Simulation summary

formula; space group; system; theory; result
TaIrSi; Pnma; Mn substituting for Ta, 1 in 8; TM; "DOS within ~0.4 eV of EF 0.399 states/eV per atom; degree of spin polarisation around EF 8.46 %; net spin magnetisation per cell 2.904 Bohr magnetons; highest spin moment of any atom 3.315 Bohr magnetons"
Zn₈Pt; I4/mmm; -; mBEEF; DOS within ~0.4 eV of EF 0.250 states/eV per atom